Simulation summary

MgVGe (space group P4/nmm, tetragonal), under 4 GPa | HSE | mean atomic volume: 16 Å³ per atom
Ti$_4$CoNi$_7$ (space group P2/m, monoclinic) | PET-OMat-S (machine-learned potential) | mean atomic volume: 12 Å³ per atom
AgPdAuF$_6$ (space group P4$_2$nm, tetragonal) | r²SCAN | first-neighbor distance r(Pd–F): 1.96 Å | first-neighbor distance r(Au–F): 2.26 Å | first-neighbor distance r(Ag–F): 2.29 Å
Ag$_2$MgGeS$_4$ (space group Pmn2$_1$, orthorhombic), holes | r2SCAN + SOC | Seebeck coefficient (1e+18 cm⁻³ doping, 600 K): 684 μV K⁻¹ | Seebeck coefficient (1e+19 cm⁻³ doping, 600 K): 486 μV K⁻¹ | Seebeck coefficient (1e+20 cm⁻³ doping, 600 K): 293 μV K⁻¹ | Seebeck coefficient (1e+21 cm⁻³ doping, 600 K): 123 μV K⁻¹
TiNiC (space group P$\bar{6}$2m, hexagonal) | r²SCAN | principal EFG component V$_{zz}$ at the Ti site: 1.24 ×10²¹ V/m² | asymmetry parameter η of the Ti EFG tensor: 0.75 | Ti NQCC (absolute value): 7.43 MHz | highest-frequency Ti NQR line: 1.50 MHz | principal EFG component V$_{zz}$ at the Ni site: -2.90 ×10²¹ V/m² | asymmetry parameter η of the Ni EFG tensor: 0.57
V$_3$TeCl$_7$ (space group P3m1, trigonal) | r2SCAN+U+rVV10 shifted to the HSE06 gap | n$_{⊥c}$ (λ = 589 nm): 2.71 | refractive index n$_c$ at 589 nm: 2.31
ordered SrSe$_{0.25}$S$_{0.75}$ (space group C2/m, monoclinic), Se on the S site (SeS), 2d site at (0, 0.5, 0.5) | r2SCAN+rVV10 with HSE06 band edges | (+1/0) donor level above the valence band: 0.01 eV | donor ionization energy (+1/0): 3.27 eV
Rb3LaPm2S6 (space group C2/m) | r2SCAN+rVV10 shifted to the HSE06 gap | n(0): 2.15 | electronic contribution to the dielectric constant: 4.61 | real refractive index (589 nm): 2.25 | birefringence Δn at long wavelengths: 0.103 | Δn(589 nm): 0.129 | Abbe number V$_d$: 14
YPS$_4$ (space group I4$_1$/acd, tetragonal), vacant S site (VS), 32g site at (0.09, 0.11, 0.0) | r2SCAN with HSE06 band edges (remark: further charges may be stable) | emission FWHM at 300 K for electron capture in charge state +1: 0.57 eV
Cu3Au-type Pt$_3$In | PBEsol + SOC | plasma frequency: 3.9 eV | root-mean-square Fermi velocity: 0.35 ×10⁶ m/s | density of states at the Fermi level for both spins: 0.73 per eV per atom | λ$_{ep}$: 0.37 | electron–phonon transport coupling constant λ$_{tr}$: 0.38 | λ$_{tr}$-weighted median phonon energy: 11 meV
C$_6$H$_4$Br$_5$Mo$_2$S$_4$ (space group R$\bar{3}$, rhombohedral) | r2SCAN+rVV10 | average Mo Bader charge: 0.95 e | average C Bader charge: -0.24 e | average H Bader charge: 0.16 e | average S Bader charge: 0.39 e | average Br Bader charge: -0.53 e
CaSnO$_3$ (space group R$\bar{3}$, rhombohedral), shear strain of +0.75% between the [1$\bar{1}$00] and [11$\bar{2}$0] directions | HSE | calculated min. direct gap: 5.022 eV | median ħω of optical transitions: 10.74 eV
CoNiSi4 (space group P4/mmm) | r²SCAN | Drude plasma frequency: 5.83 eV | √⟨v_F²⟩: 9.81 ×10⁵ m/s | product of resistivity and mean free path: 14.6 ×10⁻¹⁶ Ω m² | smallest principal plasma frequency: 5.57 eV | maximum plasma frequency: 5.96 eV | resistivity × MFP along the best axis: 14.0 ×10⁻¹⁶ Ω m²
Na$_4$PuMo$_4$O$_{16}$ (space group I4$_1$/a, tetragonal) | r2SCAN+U | mean atomic volume: 15 Å³ per atom
TlCu$_6$O$_8$Br (space group Fm$\bar{3}$m, cubic) | r²SCAN | reflectivity at 450 nm: 31 % | reflectivity at 550 nm: 32 % | reflectivity at 633 nm: 28 % | reflectivity at 650 nm: 27 %
Fe(C$_3$H$_6$O)$_2$(SCN)$_2$ (space group P$\bar{1}$, triclinic) | r2SCAN+rVV10 | average on-site IFC (N): 617 N/m | average on-site IFC (H): 222 N/m | average on-site IFC (Fe): 126 N/m | average on-site IFC (C): 809 N/m | average on-site IFC (O): 455 N/m | average on-site IFC (S): 220 N/m